r²SCAN run on triclinic Au4 Bi3 Ge2 (P-1) finished: bare Drude plasma energy = 5.52 eV, minimum principal-axis bare plasma energy ħω_p,min = 4.99 eV, lowest volume plasmon energy E_p = 11.25 eV, localised surface plasmon Q factor (−ε_1/ε_2) for 633 nm light = 0.58, solar absorptivity of the opaque material = 27 %, T_lum (film thickness 10 nm) = 14 %
r2SCAN+rVV10 run on tetragonal As1 Rh2 Te1 (P4mm) finished: bare Drude plasma energy = 3.61 eV, minimum principal-axis bare plasma energy ħω_p,min = 1.36 eV, lowest volume plasmon energy E_p = 19.64 eV, solar absorptivity of the opaque material = 53 %, T_lum (film thickness 10 nm) = 19 %, hyperbolic bandwidth = 0.08 eV